[r2SCAN+rVV10] CuMnGaS3 [Cm, no. 8]: magnetic moment per formula unit = 0.00 μB
[PBE] FeSe [P63mc] (remark: not the ground state): magnetic moment per formula unit = 3.54 μB
[LDA] Ti3PtCo2 [P4/mmm, no. 123]: magnetic moment per formula unit = 0.00 μB
[r2SCAN+rVV10] CsCuZn2Se3 [Ama2, no. 40]: magnetic moment per formula unit = 0.00 μB
[vdW-DF-cx] MnNiS2 [Fd-3m] (remark: doubtful; another spin order may be lower): magnetic moment per formula unit = 2.99 μB
[r2SCAN] HfPtSi [F-43m, no. 216]: magnetic moment per formula unit = 0.00 μB
[r2SCAN+rVV10] Li10Ca5SnSi4S20 [I222, no. 23]: magnetic moment per formula unit = 0.00 μB
[r2SCAN] Ba2InAsO6 [Fm-3m]: magnetic moment per formula unit = 0.00 μB